## BaY2Si3O10 (space group P21/m)
DFT-r2SCAN results
maximum phonon wavenumber: 1084 cm^-1
maximum ωLO(Γ): 1084 cm^-1
arithmetic mean of the phonon frequencies: 442 cm^-1
θD (from mean phonon frequency): 848 K
largest phonon band gap: 135 cm^-1
ZPE: 82.2 meV atom⁻¹

## cubic calcium gold phosphide Ca2AuP (space group No. 225)
DFT (LDA) results
lowest q = 0 optical phonon frequency ν_opt (minus sign if imaginary): 85.40 cm^-1